DFT results

Within HSE, SrBi2S4 (Pnma) is found to have a computed band-gap energy of 2.18 eV. Within GW (G0W0@HSE06), beta-MoSi$_{2}$ is found to have a computed band-gap energy of 0.27 eV. Within HSE, Br$_{4}$CsInK$_{2}$ (P2/m, monoclinic) is found to have a computed band-gap energy of 3.94 eV. Within HSE, GaZr3N2 (P63/mmc) is found to have a computed band-gap energy of 0.00 eV.